crystal  space group  case  theory  λ
fluorite-type CoSi2  -  spin-orbit: if heavy  linear response in r2SCAN  0.39
Mg6Zr2Zn  I4/mmm  spin-orbit: if heavy  linear response in r2SCAN  0.54
orthorhombic ScGe2  Cmcm  -  linear response in r2SCAN  0.50
rhombohedral CaY3C6  R3c  spin-orbit: if heavy  linear response in r2SCAN  1.75
hexagonal Ti3Rh3SiP2  P-62m  spin-orbit: if heavy  linear response in r2SCAN  0.70